Computed values

Task: estimate the r2SCAN with HSE06 band edges result for a calcium vacancy defect in SrCa3Ge2 (Pmc21) (2b position, fractional coordinates 0.5, 0.18, 0.67) (remark: further charges may be stable).
Answer: E(+2/-1) - E_VBM 0.04 eV, E_CBM - E(+2/-1) 0.78 eV, E(-1/-2) - E_VBM 0.04 eV and E_CBM - E(-1/-2) 0.78 eV

Task: estimate the hybrid DFT (HSE06) result for a hydrogen interstitial defect in Li8TaNb7O24 (R3).
Answer: E(+1/0) - E_VBM 4.34 eV, E_CBM - E(+1/0) 0.79 eV, E(0/-1) - E_VBM 4.73 eV and E_CBM - E(0/-1) 0.40 eV

Task: estimate the hybrid DFT (HSE06) result for hafnium on the zinc site in ZnSe (remark: further charges may be stable).
Answer: E(+2/+1) - E_VBM 1.75 eV and E_CBM - E(+2/+1) 0.67 eV

Q: What does r2SCAN with HSE06 band edges give for vanadium on the calcium site in olivine-type Ca2SiS4 (direct coordinates 0.23 0.25 0.48, Wyckoff symbol 4c)?
A: The E(+2/+1) - E_VBM is 0.28 eV, the E_CBM - E(+2/+1) is 3.97 eV, the E(+1/0) - E_VBM is 1.33 eV, the E_CBM - E(+1/0) is 2.92 eV, the E(0/-1) - E_VBM is 4.13 eV and the E_CBM - E(0/-1) is 0.12 eV.

Task: estimate the DFT (r2SCAN) result for nitrogen on the oxygen site complexed with an oxygen vacancy defect in cubic In2O3 (remark: the host may rearrange around N_O–v_O(+4)).
Answer: E(+4/+1) - E_VBM 0.15 eV

Task: estimate the hybrid DFT (HSE06) result for nitrogen on the oxygen site complexed with silicon on the hafnium site in hafnon (HfSiO4) (remark: N_O–Si_Hf(+4) may not be converged).
Answer: E(+4/+3) - E_VBM 0.77 eV and E_CBM - E(+4/+3) 6.47 eV

Task: estimate the PBE0 result for Ta on Hf's site next to a vacancy of Hf in HfZrO4 (Pc) (an ordered alloy) (remark: the host may rearrange around Ta_Hf–v_Hf(0)).
Answer: E(0/-1) - E_VBM 2.13 eV

Q: What does DD-RSH-CAM give for nitrogen on the selenium site in Cu2Al2Se3S (C2) (direct coordinates 0.25 0.73 0.75, Wyckoff symbol 4c) (remark: further charges may be stable)?
A: The E(0/-1) - E_VBM is 1.20 eV and the E_CBM - E(0/-1) is 2.01 eV.